r2SCAN + SOC gives tetragonal ScVPd₁₄ (P4/mmm) a V orbital moment for magnetization along the c axis of -0.005 μB. r2SCAN + SOC predicts that rhombohedral Fe₂Ir₃ (R-3m) has a Fe orbital moment for magnetization along the c axis of 0.085 μB. r2SCAN + SOC gives La2CoSe (Cmcm) an orbital moment μL of Co for spins parallel to the a axis of 0.071 μB and a Co orbital moment for magnetization along the c axis of 0.073 μB. r2SCAN + SOC gives L10 MnIr (P4/mmm) a Mn orbital moment for magnetization along the c axis of 0.046 μB and an orbital moment μL of Mn for spins parallel to the a axis of 0.067 μB. r2SCAN + SOC gives tetragonal Tl₂MnSnTe₄ (I-42m) a Te orbital moment for magnetization along the c axis of -0.001 μB and an orbital moment μL of Te for spins parallel to the a axis of -0.002 μB. r2SCAN + SOC predicts that cubic Zr₂MnFe (Fm-3m) has an orbital moment μL of Zr for spins parallel to the a axis of -0.018 μB, an orbital moment μL of Mn for spins parallel to the a axis of -0.009 μB and an orbital moment μL of Fe for spins parallel to the a axis of 0.047 μB. r2SCAN + SOC predicts that tetragonal Nb₂CrB₂ (P4/mbm) has a Nb orbital moment for magnetization along the c axis of -0.003 μB, a Cr orbital moment for magnetization along the c axis of 0.004 μB, an orbital moment μL of Nb for spins parallel to the a axis of -0.002 μB and an orbital moment μL of Cr for spins parallel to the a axis of 0.003 μB. r2SCAN + SOC predicts that orthorhombic TaFeNiRu (Pmmm) has a Ta orbital moment for magnetization along the c axis of -0.020 μB.